Computed values

CuNbO₃ (P2₁/c) | r²SCAN | mean Bader charge (Cu): 0.84 e | mean Bader charge (Nb): 2.80 e | mean Bader charge (O): -1.21 e
glassy In₄₀O₆₀, selenium substitutional on indium, mean value for the sites sampled | HSE (remark: this method missed its lab check; a learned potential made the glass; often inside a band) | vertical level above valence band (charge +2 to +3): -0.49 eV | vertical level below conduction band (charge +2 to +3): 2.60 eV
Cs₂RbNp₂O₇ (P-1) | r2SCAN+U | largest spin moment within a sphere: 1.65 μB
GaAlO₃ (Pna2₁), magnesium substitutional on gallium, crystallographic site 4a located at 0.18, 0.84, 0.19 | r2SCAN with HSE06 band edges (remark: further charges may be stable) | transition level above valence band (0/-1): 1.77 eV | transition level below conduction band (0/-1): 3.51 eV
Heusler Co₂TiSn (Fm-3m) | r²SCAN | mean Bader basin volume (Co): 14.1 Å³ | mean Bader basin volume (Ti): 9.8 Å³ | mean Bader basin volume (Sn): 17.6 Å³
Sr₂Pd₁₂P₇ (P-3) | r²SCAN | energy of formation: -0.68 eV per atom
Ni5Ru (Cmmm) | r²SCAN | magnetisation: 0.98 T | spin polarisation at Fermi level: -63 %
Ti5VIr4 (Pmma) | r²SCAN | nearest neighbours (Ti–Ir): 2.63 Å | nearest neighbours (Ti–V): 2.68 Å